First-principles data

Calculations on orthorhombic ordered LaAl$_{1.5}$Ga$_{0.5}$ (Pmm2, no. 25) (at the lattice parameters of La$_{2}$Al$_{3}$Si) with PBEsol yield a Drude plasma energy (mean over directions) of 3.584 eV and a resistivity times mean free path, ρλ (mean over directions) of 18.36 10⁻¹⁶ Ω m². With PBEsol, we obtain for trigonal CNVW (P3m1, no. 156) (-0.8% [11-20] uniaxial strain) (remark: doubtful: the differences between the cells may be largely numerical noise or rounding) a Drude plasma energy (mean over directions) of 2.132 eV and a resistivity times mean free path, ρλ (mean over directions) of 33.14 10⁻¹⁶ Ω m².